Computed values

SrAl2TiO6 (space group P4/mmm) | PBEsol | volume of the unit cell: 98.77 Å³ | number of atoms in the cell: 10 | volume per atom: 9.877 Å³
Zn2Se3O8 (space group C2/c, No. 15) | r2SCAN | volume of the unit cell: 759.2 Å³ | number of formula units Z: 4